Calculated properties

r2SCAN meta-GGA run on neodymium dihydroxychloride (Nd(OH)2Cl) (P21/m) finished: mean electron mass = 0.96 m_e
PBEsol+DMFT run on AuPd (C2/m) finished: largest lasting moment of a d shell in the paramagnet = 0.033 μB, largest instantaneous moment of a d shell = 0.640 μB, mass enhancement of the quasiparticles = 1.056